DFT results

Ge2Sb2Se5 (P-3m1), electrons / r²SCAN + spin-orbit coupling (remark: The undoped crystal's own electrons and holes change the coefficient by 10 μV/K or more up to 10²⁰ per cm³ at 300 K, up to 10²⁰ at 600 K and up to 10²¹ at 900 K, and the second set's often at heavier doping and lower temperature too. Those values hang on the overlap, and on giving electrons and holes the same relaxation time. r2SCAN can close a real gap. HSE06 gives these bands no gap) / Seebeck coefficient S at T = 600 K and doping concentration 1e+18 cm⁻³ -19 μV/K / Seebeck coefficient S at T = 600 K and doping concentration 1e+19 cm⁻³ -23 μV/K / Seebeck coefficient S at T = 600 K and doping concentration 1e+20 cm⁻³ -53 μV/K / Seebeck coefficient S at T = 600 K and doping concentration 1e+21 cm⁻³ -60 μV/K